Simulation summary

- tetragonal calcium zirconium vanadium oxide CaZrV2O8 in I-4m2, No. 119: the study of doping limits (r²SCAN, against HSE06's band edges) CBM energy minus n-type Fermi-level pinning energy 0.40 eV, p-type Fermi level limit above Ev 2.52 eV
- La-Ru-In compound LaRuIn4, thin film exposing the (001) face, about 15 Å thick (on the ordered crystal's own axes), with Sn for the outermost In: optB88-vdW work function φ 3.54 eV
- triclinic lithium tungsten oxide Li2W2O7 in P-1, No. 2, N on the O site (NO), site 2i at 0.05 0.11 0.63: r²SCAN with HSE06 band edges (0/-1) acceptor level above the valence band 2.34 eV, (0/-1) acceptor level below the conduction band 2.77 eV
- TiNb10 in C2/m: r²SCAN elastic stiffness C11 191 GPa, elastic stiffness C12 144 GPa, elastic stiffness C13 166 GPa, elastic stiffness C22 205 GPa, elastic stiffness C23 155 GPa, elastic stiffness C33 185 GPa
- rhombohedral cadmium zinc sulfide CdZn4S5 in R3m, No. 160: HISS atomic volume 20.6 Å³/atom
- hexagonal Ga2Be3Si6O18 in P6/mcc, No. 192: GGA-PBEsol (remark: with most of the surface rearranged) ⟨γ⟩_Wulff 1.49 J/m2, proportion of the equilibrium particle surface occupied by the dominant facet type 53 %, equilibrium crystal shape (ECS) flatness 1, Wulff shape elongation 1, Wulff shape sphericity Ψ 0.95, energy of formation for a particle 5 nanometres in size -2.543 eV/atom
- tetragonal V-Mn-Ru compound VMnRu2 in P4/mmm, No. 123: r²SCAN total magnetic moment per atom 0.96 μ_B/atom
- tetragonal Sc-Pd-Cu compound Sc5PdCu4 in P4/mmm, No. 123: r²SCAN elastic stiffness C11 147 GPa, elastic stiffness C12 79.4 GPa, elastic stiffness C13 75.3 GPa, elastic stiffness C33 152 GPa, elastic stiffness C44 48.5 GPa, elastic stiffness C66 52.0 GPa
- orthorhombic Eu4SSe2Te in Cmmm, No. 65: GGA-PBEsol lowest Γ-point phonon frequency excluding acoustic modes (imaginary reported as negative) 61.24 cm⁻¹
- monoclinic scandium palladium silicide Sc2PdSi3 in Cm, No. 8: r²SCAN interband ε2 averaged over 800–2500 nm 48
- tetragonal Y-Co-Cu compound Y5Co2Cu in I4/mcm, No. 140: r²SCAN Vzz(Co) -2.52 ×10²¹ V/m², Co quadrupolar asymmetry parameter ηQ 0.73, Co NQCC (absolute value) 25.6 MHz, highest Co NQR frequency 5.17 MHz, Vzz(Cu) 1.03 ×10²¹ V/m², Cu quadrupolar asymmetry parameter ηQ 0.19
- BaAg2F8 in I422: GGA-PBEsol cell parameter a 5.724 angstrom, ρ 4.306 g cm⁻³, mean nearest-neighbour (NN) spacing 1.985 angstrom
- hexagonal molybdenum bromide MoBr3 in P63/mcm, No. 193: r²SCAN+U+rVV10 elastic shear modulus 6.2 GPa, E-modulus 16.2 GPa, lateral contraction ratio ν 0.31, ρ 4.66 g cm⁻³, modulus of hydrostatic compression 13.3 GPa, universal anisotropy index A^U 6.9 [experiment: density = 4.89 g/cm³ (hexagonal, 298 K)]
- Ba3TiNb4O15 in P4bm: r²SCAN O 2p PDOS per atom integrated over occupied states 5.0, VBM-referenced center of mass of the occupied O 2p partial DOS -2.22 eV
- hexagonal Y-Rh-Sn compound Y6RhSn2 in P-62m, No. 189: r²SCAN Fermi-level DOS projected onto Y 4d orbitals (per eV per Y atom) 0.77, Fermi-level DOS projected onto Rh 4d orbitals (per eV per Rh atom) 0.36, Fermi-level DOS projected onto Sn 5s orbitals (per eV per Sn atom) 0.015, Fermi-level DOS projected onto Sn 5p orbitals (per eV per Sn atom) 0.35
- amorphous La2Hf2O7, Ru on the Hf site (RuHf): HSE (remark: this method failed its lab check; a learned potential made the glass) σ[ε(+2/+1)] over sites, level referenced to the VBM 0.35 eV, σ[ε(+1/0)] over sites, level referenced to the VBM 0.20 eV, σ[ε(0/-1)] over sites, level referenced to the VBM 0.21 eV, σ[ε(-1/-2)] over sites, level referenced to the VBM 0.25 eV
- monoclinic sodium vanadium oxide NaV2O4 in C2/c, No. 15: PBE+D3 site-resolved spin magnetic moment of V 0.96 μ_B
- monoclinic C11H10N2O in Cc, No. 9: r²SCAN+rVV10 electron effective mass 14.00 m_e
- orthorhombic Y-Ni-In compound Y3Ni3In in Cmcm, No. 63: r²SCAN atomic volume 20.0 Å³/atom
- CsGaUS4 in P21/m: r²SCAN+rVV10 U spin moment magnitude (with SOC) 1.83 μ_B
- CsAg2P2Se6 in P-1: r²SCAN+rVV10 N(EF) 0.52 per eV per atom
- Sr2ZnP in Amm2: r²SCAN+rVV10 ε2 at 3 eV excluding the intraband (Drude) term 7.6, ε2 at 5 eV excluding the intraband (Drude) term 5.5
- orthorhombic Mn-Fe compound MnFe5 in Amm2, No. 38: r²SCAN site-projected magnetic moment of Mn 3.54 μ_B
- Pt16ZrSn15 in P-6m2: r²SCAN cell parameter a 8.287 angstrom, cell length c 10.94 angstrom